Computed values

La4YN4 (space group C2/m) by r²SCAN => hydrostatic bulk modulus 78.3 GPa
tetragonal Sr2RhBiN (space group P4/mmm, No. 123) by r2SCAN+rVV10 => hydrostatic bulk modulus 51.3 GPa
tetragonal Ga2SeS2 (space group I41md, No. 109) by r2SCAN+rVV10 => hydrostatic bulk modulus 32.7 GPa
Ta2O5 (space group Pmmn) by r²SCAN => hydrostatic bulk modulus 214 GPa
tetragonal Sc2Rh (space group I4/mcm, No. 140) by r²SCAN => hydrostatic bulk modulus 96.6 GPa
monoclinic Sr2ZrF8 (space group C2/m, No. 12) by r²SCAN => hydrostatic bulk modulus 53.1 GPa
FeSi64 (space group P-43m) by r²SCAN => hydrostatic bulk modulus 97.6 GPa
orthorhombic Nb4MoRu3 (space group Pmmm, No. 47) by r²SCAN => hydrostatic bulk modulus 242 GPa
monoclinic Zn4O(AsO4)2 (space group P21/c, No. 14) by r²SCAN => hydrostatic bulk modulus 104 GPa
orthorhombic VMo2Si6 (space group C222, No. 21) by r²SCAN => hydrostatic bulk modulus 205 GPa
orthorhombic Ru5RhGa6 (space group Immm, No. 71) by r²SCAN => hydrostatic bulk modulus 223 GPa
tetragonal Mn3Si5 (space group P-4n2, No. 118) by r²SCAN => hydrostatic bulk modulus 168 GPa
rhombohedral HfGe(BO3)2 (space group R-3, No. 148) by r²SCAN => hydrostatic bulk modulus 122 GPa
monoclinic Bi4Ta3O14 (space group C2/c, No. 15) by r²SCAN => hydrostatic bulk modulus 98.6 GPa
triclinic Ca5Cu2Rh2O12 (space group P1, No. 1) by r²SCAN => hydrostatic bulk modulus 96.1 GPa
orthorhombic La3GeBi (space group Cmcm, No. 63) by r2SCAN+rVV10 => hydrostatic bulk modulus 44.1 GPa